Calculated properties

| compound | symmetry | theory | remark | total spin moment per formula unit [μB] |
|---|---|---|---|---|
| orthorhombic AlGaCuAgS₄ | P222₁ | r2SCAN+rVV10 | - | 0.00 |
| tetragonal Hf₂Nb₂CrN₅ (hafnium niobium chromium nitride) | I4/mmm | DFT-PBEsol | another spin order may be lower | 2.19 |
| monoclinic Co₃CrO₈ (cobalt chromium oxide) | Cc | r2SCAN+U | - | 0.00 |
| LiIn3Br6 | Fm-3m | r2SCAN+rVV10 | - | 0.00 |
| monoclinic InB₅O₁₀H₂ | C2 | DFT (r2SCAN) | - | 0.00 |
| monoclinic Pt₃AgO (platinum silver oxide) | Pm | DFT (r2SCAN) | the magnetic order is undecided | 0.51 |
| monoclinic Mn₂O₄H | P2₁/m | r2SCAN+U | - | 0.00 |
| Heusler SnTiRu₂ | - | DFT (r2SCAN) | - | 0.00 |